orthorhombic KBeMnSe3 (potassium beryllium manganese selenide) [No. 63]
functional: r2SCAN
principal component of the electric field gradient at the potassium site: -1.40 ×10²¹ V/m²
K quadrupolar asymmetry parameter ηQ: 0.72
size of the K NMR quadrupolar coupling CQ: 2.05 MHz
highest zero-field quadrupole resonance frequency of the K nuclei: 1.11 MHz
principal component of the electric field gradient at the beryllium site: -0.11 ×10²¹ V/m²
Be quadrupolar asymmetry parameter ηQ: 0.53

monoclinic Na2MgNpS4 (sodium magnesium neptunium sulfide) [No. 10]
functional: r2SCAN
energy above the hull (EAH): 20 meV atom⁻¹
energy of cohesion: 4.21 eV per atom
calculated density: 4.18 g/cc
E_form (SOC): -1.706 eV per atom